First-principles data

We ran r2SCAN+rVV10 on GaAlN2 (Pmc2_1, orthorhombic) (remark: doubtful: it includes the strain energy of another functional's geometry) and found that its energy of mixing from AlN and GaN in the P63mc structure is 3.127 meV/atom.